We ran the Bethe-Salpeter equation (on r2SCAN's bands) on Rb₂NaH₂(BH₄) [No. 156] and found that its binding energy of the lowest singlet exciton by the Bethe-Salpeter equation is 1.305 eV, its height of the first bright exciton above the lowest singlet is 186 meV, its total oscillator strength of the first bright exciton is 4.99 per nm³, its best-polarised oscillator strength of the first bright exciton is 7.5 per nm³ and its height of the lowest singlet exciton above the lowest triplet is 393.1 meV.

When bismuth uranate (Bi₂UO₆) [No. 164] is calculated with the Bethe-Salpeter equation (on r2SCAN's bands), the binding energy of the lowest singlet exciton by the Bethe-Salpeter equation is 0.314 eV, the height of the first bright exciton above the lowest singlet is 109 meV and the height of the lowest singlet exciton above the lowest triplet is 2.1 meV.

When Ga(NH₂)F₂ [No. 12] is calculated with the Bethe-Salpeter equation (on r2SCAN's bands), the binding energy of the lowest singlet exciton by the Bethe-Salpeter equation is 1.228 eV, the height of the first bright exciton above the lowest singlet is 0.000 meV, the total oscillator strength of the first bright exciton is 4.83 per nm³, the best-polarised oscillator strength of the first bright exciton is 14.5 per nm³ and the height of the lowest singlet exciton above the lowest triplet is 283.4 meV.

We ran the Bethe-Salpeter equation (on r2SCAN's bands) on K₂TlCl₃ [No. 65] and found that its binding energy of the lowest singlet exciton by the Bethe-Salpeter equation is 0.571 eV, its height of the first bright exciton above the lowest singlet is 0.000 meV, its total oscillator strength of the first bright exciton is 0.61 per nm³, its best-polarised oscillator strength of the first bright exciton is 1.8 per nm³ and its height of the lowest singlet exciton above the lowest triplet is 219.5 meV.

When NaLiO₂ [No. 194] (gap: G0W0) is calculated with the Bethe-Salpeter equation (on r2SCAN's bands), the binding energy of the lowest singlet exciton by the Bethe-Salpeter equation is 2.024 eV, the height of the first bright exciton above the lowest singlet is 0.000 meV, the separation of the lowest singlet from the first that isn't dark is 0.000 meV, the total oscillator strength of the first bright exciton is 0.15 per nm³, the best-polarised oscillator strength of the first bright exciton is 0.2 per nm³ and the height of the lowest singlet exciton above the lowest triplet is 1064.1 meV.

We ran the Bethe-Salpeter equation (on r2SCAN's bands) on SnGeF₄ [No. 5] and found that its binding energy of the lowest singlet exciton by the Bethe-Salpeter equation is 0.777 eV, its height of the first bright exciton above the lowest singlet is 0.000 meV, its separation of the lowest singlet from the first that isn't dark is 0.000 meV, its total oscillator strength of the first bright exciton is 4.42 per nm³, its best-polarised oscillator strength of the first bright exciton is 13.3 per nm³ and its height of the lowest singlet exciton above the lowest triplet is 1097.5 meV.

We ran the Bethe-Salpeter equation (on r2SCAN's bands) on kaolinite (Al₂Si₂O₅(OH)₄) (gap: G0W0) and found that its binding energy of the lowest singlet exciton by the Bethe-Salpeter equation is 0.911 eV, its height of the first bright exciton above the lowest singlet is 0.000 meV, its separation of the lowest singlet from the first that isn't dark is 0.000 meV, its total oscillator strength of the first bright exciton is 0.20 per nm³, its best-polarised oscillator strength of the first bright exciton is 0.6 per nm³ and its height of the lowest singlet exciton above the lowest triplet is 114.7 meV.

We ran the Bethe-Salpeter equation (on r2SCAN's bands) on CsCu₂Cl₃ [No. 63] and found that its binding energy of the lowest singlet exciton by the Bethe-Salpeter equation is 0.926 eV, its separation of the lowest singlet from the first that isn't dark is 0.000 meV and its height of the lowest singlet exciton above the lowest triplet is 211.7 meV.

We ran the Bethe-Salpeter equation (on r2SCAN's bands) on Rb₂PdC₂ [No. 164] and found that its binding energy of the lowest singlet exciton by the Bethe-Salpeter equation is 0.463 eV, its height of the first bright exciton above the lowest singlet is 55 meV, its separation of the lowest singlet from the first that isn't dark is 0.000 meV, its total oscillator strength of the first bright exciton is 4.49 per nm³, its best-polarised oscillator strength of the first bright exciton is 13.5 per nm³ and its height of the lowest singlet exciton above the lowest triplet is 151.6 meV.

We ran the Bethe-Salpeter equation (on r2SCAN's bands) on Li5ON [R3m] and found that its binding energy of the lowest singlet exciton by the Bethe-Salpeter equation is 0.338 eV, its height of the first bright exciton above the lowest singlet is 0.000 meV, its total oscillator strength of the first bright exciton is 0.75 per nm³, its best-polarised oscillator strength of the first bright exciton is 1.1 per nm³ and its height of the lowest singlet exciton above the lowest triplet is 52.3 meV.

We ran the Bethe-Salpeter equation (on r2SCAN's bands) on MgSnF₄ [No. 15] and found that its binding energy of the lowest singlet exciton by the Bethe-Salpeter equation is 1.091 eV, its height of the first bright exciton above the lowest singlet is 0.000 meV, its total oscillator strength of the first bright exciton is 5.31 per nm³, its best-polarised oscillator strength of the first bright exciton is 15.9 per nm³ and its height of the lowest singlet exciton above the lowest triplet is 750.0 meV.

We ran the Bethe-Salpeter equation (on r2SCAN's bands) on ZnC2H5Cl [Pmn21] and found that its binding energy of the lowest singlet exciton by the Bethe-Salpeter equation is 0.792 eV, its height of the first bright exciton above the lowest singlet is 0.000 meV, its separation of the lowest singlet from the first that isn't dark is 0.000 meV, its total oscillator strength of the first bright exciton is 1.45 per nm³, its best-polarised oscillator strength of the first bright exciton is 4.4 per nm³ and its height of the lowest singlet exciton above the lowest triplet is 890.1 meV.